DFT results

crystal & space group & method & volume of the unit cell (hexagonal axes, Z = 3) [Å³] & volume per atom [Å³] \\
\hline
Cd1 S7 Zn6 & R3m, #160 & r²SCAN & 853.8 & 20.33 \\